Simulation summary

PBEsol run on Mn3ZnTe4 (space group P-3m1, #164) (remark: other calculations of this phase find no net moment) finished: magnetic moment per formula unit = 10.88 μB
r²SCAN+U run on MnLiO2 (space group I4_1/a, #88) finished: magnetic moment per formula unit = 0.00 μB
r²SCAN+rVV10 run on Mg2Na3KSi2S8 (space group P222, #16) finished: magnetic moment per formula unit = 0.00 μB
r2SCAN run on Ni2ScLi3 (space group P-1, #2) finished: magnetic moment per formula unit = 0.00 μB
r²SCAN0 run on CsAlGeO4 (space group P21) finished: magnetic moment per formula unit = 0.00 μB
vdW-DF-cx run on CsCl-type IrZr finished: magnetic moment per formula unit = 0.00 μB
r²SCAN+U run on MnNiAc2O6 (space group C2/m, #12) finished: magnetic moment per formula unit = 5.0 μB
r2SCAN run on CrMnB3 (space group Cmcm) (remark: the magnetic order is undecided) finished: magnetic moment per formula unit = 0.00 μB
SCAN+rVV10 run on NaGdRuH6 (space group F-43m) (remark: another spin order may be lower) finished: magnetic moment per formula unit = 7.00 μB
HSE06 run on Tl2Te (space group Fm-3m, #225) finished: magnetic moment per formula unit = 0.00 μB
r2SCAN run on AlFe7 (space group P4/mmm, #123) finished: magnetic moment per formula unit = 18.39 μB
LDA run on CoFeAs (space group P-62m, #189) (remark: other calculations of this phase find no net moment) finished: magnetic moment per formula unit = 2.12 μB